Computed values

crystal & space group & system & functional & surface LUMO depth below the bulk conduction band minimum [eV] & isotropic surface stress f (tensile positive) [N/m] \\
\hline
orthorhombic LaTaO$_4$ & - & (010) surface plane, outermost layer O, subsurface La & r²SCAN & 0.10 & 0.1 \\
Fe2TeO6 & P42/mnm & (001) surface, ending in FeO2 over TeO2 & r2SCAN+U & 0.43 & 1.7 \\